Computed values

| crystal | space group | theory | remark | net magnetic moment [μB/formula unit] |
|---|---|---|---|---|
| MnZr3N5 | P21/c, no. 14 | r2SCAN+rVV10 | - | 0.00 |
| Fe5Pt4Mn | P4/mmm, no. 123 | PBEsol+SOC | another spin order may be lower | 19.00 |